Computed values

Formula  Space group  Method  Result
Ba2CrNbO6  R-3m  r²SCAN  unit cell volume (hexagonal axes) 827.4 Å³; number of formula units Z 6; volume per atom 13.79 Å³
Cs₂LiRhF₆  #225  GGA-PBEsol  unit cell volume 613.9 Å³; number of atoms in the cell 40
Na₆ZrO₅  #107  r²SCAN  unit cell volume (Z = 2) 317.8 Å³; volume per atom 13.24 Å³
ordered K₀.₅Li₀.₅F  #64  r²SCAN+rVV10  unit cell volume 448.3 Å³; number of atoms in the cell 32